Calculated properties

LAK gives B20 PtAl a volume of the unit cell of 118.0 Å³ and a number of atoms in the cell of 8.

DFT (r2SCAN) predicts that NiAs-type cobalt monoarsenide has a volume of the unit cell (4 atoms) of 53.80 Å³.

DFT (PBEsol) predicts that CaMgCu in P4/nmm has a volume of the unit cell (Z = 2) of 134.8 Å³.

r²SCAN+U predicts that CrIr2V3O12 in Imm2 has a volume of the unit cell of 1738 Å³, a number of atoms in the cell of 144 and a volume per atom of 12.07 Å³.

r²SCAN-L predicts that Nb2V2B3 in C2/m has a volume of the unit cell of 172.6 Å³ and a number of atoms in the cell of 14.

HSE06+D3 predicts that Li4NI in P4/nmm has a volume of the unit cell of 248.0 Å³, a number of atoms in the cell of 12 and a volume per atom of 20.67 Å³.

DFT (PBE) gives RbGaH2 in Pnma a volume of the unit cell of 330.7 Å³ and a number of atoms in the cell of 16.

DFT (r2SCAN) gives strontium zinc niobate in P-3m1 a volume of the unit cell of 194.6 Å³, a number of formula units Z of 1 and a volume per atom of 12.98 Å³.

DFT (r2SCAN) gives ScTiSnN in P-3m1 a volume of the unit cell of 125.2 Å³ and a number of formula units Z of 2.

r²SCAN+rVV10 predicts that Cs2SiCl6 in Fm-3m has a volume of the unit cell (36 atoms) of 1026 Å³.

DFT (r2SCAN) gives W4FeB4 in Amm2 a volume of the unit cell of 372.2 Å³ and a number of atoms in the cell of 36.

HSE12 gives Hf4FeNi in P4/mmm a volume of the unit cell (Z = 1) of 106.9 Å³.